{"compound": "AgInSnS4", "space_group": "Imma", "method": "DFT-r2SCAN", "one-dimensional root-mean-square displacement of sulfur at 0 K [pm]": 5.0, "one-dimensional root-mean-square displacement of sulfur at 300 K [pm]": 9.4, "one-dimensional root-mean-square displacement of silver at 0 K [pm]": 4.9, "one-dimensional root-mean-square displacement of silver at 300 K [pm]": 13.5, "one-dimensional root-mean-square displacement of indium at 0 K [pm]": 4.1, "one-dimensional root-mean-square displacement of indium at 300 K [pm]": 10.5}